Computed values

bilayer TaCoTe₃
functional: r2SCAN+rVV10
remark: this method failed a lab check: work of separation
work of separation: 0.327 J/m²

BaPd (010) covered by Hf (0001)
functional: r2SCAN+rVV10
work of separation: 1.86 J/m²
shortest distance across: 2.60 Å
contact potential: 2.49 eV

WS₂ (0001) covered by Ti₂InN (0001)
functional: r2SCAN+rVV10
remark: this method failed a lab check: work of separation
work of separation: 2.46 J/m²

I-42m Ag2ZnSnS4(001) on P213 ZrOS(100)
functional: r2SCAN+rVV10
work of separation: 1.36 J/m²
shortest distance across: 2.48 Å
interface dipole: 0.26 eV

InTe (100) covered by NbRu (101)
functional: r2SCAN+rVV10
work of separation: 2.41 J/m²
shortest distance across: 2.64 Å
contact potential: 0.0643 eV

Ba (110) on top of CaO (001)
functional: r2SCAN+rVV10
remark: this method failed a lab check: a work of adhesion's change between two substrates
work of separation: 0.420 J/m²
work of adhesion (at most twice the metal's surface energy): 0.422 J/m²
contact angle: 86.8 degrees

CrB₄ (001) covered by ScB₁₂ (111)
functional: r2SCAN+rVV10
work of separation: 4.79 J/m²
shortest distance across: 1.73 Å
contact potential: 1.01 eV

MnF₂ (100) covered by Mo₃Si (100)
functional: r2SCAN+rVV10
remark: this method failed a lab check: work of separation
work of separation: 1.32 J/m²